compound & space group & case & method & remark & result \\
\hline
orthorhombic Ti$_{3}$Ir$_{2}$ZnGaAl$_{2}$ & Amm2 & - & r²SCAN & - & density of states within about 0.2 eV of the Fermi energy 0.724 states/eV per atom \\
TiWMoIr & F-43m & - & rMS-RPBEl & - & density of states within about 0.2 eV of the Fermi energy 0.711 states/eV per atom; mean Fermi velocity ⟨v$_{F}$⟩ 3.693 10⁵ m/s \\
Ir5ZnAl4 & P4/mmm & (101) surface, 11.7 Å film & PBEsol & - & density of states within about 0.2 eV of the Fermi energy 0.336 states/eV per atom \\
cubic Cu$_{2}$In & Fd-3m & - & r²SCAN & - & density of states within about 0.2 eV of the Fermi energy 0.223 states/eV per atom; isotropically averaged Drude plasma energy 6.494 eV; (ρλ)_avg over directions 12.34 10⁻¹⁶ Ω m² \\
tetragonal CaIr$_{2}$SiGe & I4mm & ε$_{biax}$ = +1% in the (100) plane & PBEsol & - & density of states within about 0.2 eV of the Fermi energy 0.282 states/eV per atom; strain energy per atom 2.736 meV/atom; mean biaxial stress (tension positive) 2.501 GPa \\
In2GaS & Cmcm & - & r²SCAN & - & density of states within about 0.2 eV of the Fermi energy 0.352 states/eV per atom \\
(100) tetragonal SrCuZnGe$_{2}$ surface & P4/nmm & 8.6 Å thick film & r²SCAN & doubtful & density of states within about 0.2 eV of the Fermi energy 0.438 states/eV per atom \\
trigonal Zr$_{3}$MoAl$_{2}$N$_{2}$ & P3m1 & - & r2SCAN+D3(BJ)-ATM & - & density of states within about 0.2 eV of the Fermi energy 0.368 states/eV per atom \\